{"compound": "LuTi2Ga4", "space_group": "I4/mmm", "method": "WC", "calculated band gap [eV]": 0.00}
{"compound": "zirconium disulfide", "space_group": "P63mc", "system": "+1% uniaxial strain along [11-20]", "method": "HISS", "calculated band gap [eV]": 2.29, "experimental value": "ZrS2 (P-3m1): band gap = 1.68 eV (n-type)"}
{"compound": "YSc2Ag2", "space_group": "Cmcm", "method": "DFT-r2SCAN", "calculated band gap [eV]": 0.00}
{"compound": "KBa2O6I", "space_group": "Fm-3m", "method": "DD-RSH-CAM", "calculated band gap [eV]": 6.70}
{"compound": "RbLiZrSe3", "space_group": "P21/m", "method": "DFT-HSE06", "calculated band gap [eV]": 1.78}
{"compound": "La2Ru2Zn3", "space_group": "C2/m", "method": "DFT-r2SCAN", "calculated band gap [eV]": 0.00}
{"compound": "C3H7MgNO7", "space_group": "P212121", "method": "DFT-HSE06", "calculated band gap [eV]": 6.66}
{"compound": "K4U3PuS8", "space_group": "R-3m", "method": "DFT-HSE06", "calculated band gap [eV]": 0.32}
{"compound": "tin diselenide", "space_group": "R-3m", "method": "DFT (LDA)", "calculated band gap [eV]": 0.52, "experimental value": "SnSe2 (CdI2 type, P-3m1): band gap = 0.97 eV (single crystal, 300 K, indirect, forbidden transitions, optical absorption edge)"}
{"compound": "SrMg2O3", "space_group": "Immm", "method": "GW (G₀W₀@r2SCAN)", "calculated band gap [eV]": 6.06}
{"compound": "CsBrF2", "space_group": "R-3m", "method": "RS-DDH", "calculated band gap [eV]": 6.75}
{"compound": "C12H32CuF2N4O4", "space_group": "P-1", "method": "DFT-HSE06", "calculated band gap [eV]": 3.58}
{"compound": "Y4Se3O4", "space_group": "Amm2", "method": "DFT-HSE06", "remark": "doubtful: the k-mesh, or the interpolation on it, may be too coarse", "calculated band gap [eV]": 1.82}
{"compound": "Al2PAsO8", "space_group": "Cmmm", "method": "DFT-PBEsol", "calculated band gap [eV]": 1.81}
{"compound": "AgCuF5", "space_group": "P-1", "method": "DFT-HSE06", "calculated band gap [eV]": 2.05}
{"compound": "KNaTe", "space_group": "Pnma", "method": "DD-r2SCANH with spin-orbit coupling", "calculated band gap [eV]": 3.67}